Ta2CdCl6 [#12], constrained to the V2CdCl6 lattice; r2SCAN+D3(BJ); lowest zone-center optical phonon frequency (negative if imaginary): 45.98 cm⁻¹
BeHg2ZnTe4 [#25]; PBEsol; lowest zone-center optical phonon frequency (negative if imaginary): 26.28 cm⁻¹